Simulation summary

Ti2AlSb3 in #115 / r2SCAN / absorptive part of the interband relative permittivity at 3 eV: 25 / absorptive part of the interband relative permittivity at 5 eV: 14
AgCuHgSnS4 in #82, conduction electrons / r2SCAN with spin–orbit coupling (remark: The undoped crystal's own electrons and holes change the coefficient by 10 μV/K or more up to 10¹⁸ per cm³ at 300 K, up to 10¹⁹ at 600 K and up to 10¹⁹ at 900 K, and the second set's often at heavier doping and lower temperature too. Those values hang on the gap, and on giving electrons and holes the same relaxation time. r2SCAN usually makes a gap too narrow. HSE06 gives these bands a gap of 0.72 eV) / maximum power factor divided by relaxation time at 300 K: 0.73 ×10¹⁰ W/(m K² s) / maximum power factor divided by relaxation time at 600 K: 2.8 ×10¹⁰ W/(m K² s) / maximum power factor divided by relaxation time at 900 K: 6.8 ×10¹⁰ W/(m K² s)
Ni3In2Ga in P-6m2 / PBEsol / enthalpy of formation: -0.27 eV atom⁻¹
Zn2HfO4 in Fd-3m / r2SCAN / net magnetization: 0.00 μB/atom
La2CuZn in #25 / PBEsol / average volume per atom: 23.1 Å³ per atom
Ga2GeO5 in #58 / r2SCAN / CBM effective mass: 0.32 m₀
Ti4HgCdN2 in P-6m2 / r2SCAN / minimum titanium–nitrogen bond distance d_min: 2.08 Å / minimum titanium–mercury bond distance d_min: 2.95 Å / minimum titanium–cadmium bond distance d_min: 3.01 Å
Mg3HgS4 in P-43m / PET-OMAD-S (machine-learned potential) / min. optical phonon freq. at Γ (imag. as negative): 49.75 cm⁻¹
Rb2Na4Co2O5 in P42/mnm / HSE06 / calculated smallest valence-to-conduction band separation at the same k-point: 3.34 eV
CsAgFe2I8 in #147 / r2SCAN+U+rVV10 / energy above the hull (EAH): 38 meV atom⁻¹ / crystallographic density Dx: 4.87 g/cc / energy of formation including the spin-orbit interaction: -0.530 eV atom⁻¹
BaIr2Al3 in #63 / r2SCAN / barium 5p occupation number per atom: 5.9 / normalized first moment of the occupied Ba 5p projected density of states about EF: -13.68 eV / iridium 5d occupation number per atom: 8.3 / normalized first moment of the occupied Ir 5d projected density of states about EF: -2.91 eV / aluminum 3p occupation number per atom: 2.3 / normalized first moment of the occupied Al 3p projected density of states about EF: -3.34 eV
TlZnBr3 in #1 / r2SCAN+rVV10 / enthalpy of formation: -0.99 eV atom⁻¹
MnFeZr2O5N in #157 / r2SCAN+U / net magnetization: 0.00 μB/atom
Mg4IrPd3 in P4/mmm / r2SCAN / spectral width of the indefinite-permittivity range: 0.00 eV / average interband contribution to Im(ε) in the 800–2500 nm range: 33
AuPS4 in #2 / GW (G₀W₀@r2SCAN) / calculated smallest valence-to-conduction band separation at the same k-point: 2.80 eV / spectral weight of the quasiparticle peak at the VBM: 0.74 / Z(CBM): 0.76 / calculated band gap including spin-orbit coupling: 2.37 eV / calculated lowest direct energy gap with spin–orbit effects: 2.82 eV
Ag3VSeS3 in #160 / HSE06 / optical dielectric constant: 5.04 / index of refraction (n): 2.24 / optical birefringence: 0.036 / normal-incidence reflectance below the band gap: 0.147 / electronic polarizability αe: 28.9 Å³ per formula unit